Simulation summary

According to DFT (PBEsol), CaMg2Bi2 (P-3m1, No. 164) has a mean electron mass of 0.04 m_e.
At the DFT (PBEsol) level, SrAg5 (P6/mmm, No. 191) shows a lowest optical phonon at the zone centre (negative if imaginary) of 50.37 cm⁻¹.